First-principles data

Crystal	Space group	Functional	First-neighbor distance r(As–O) [angstrom]	First-neighbor distance r(Co–O) [angstrom]
Co3(AsO4)2	I-4	r2SCAN+U	1.67	2.03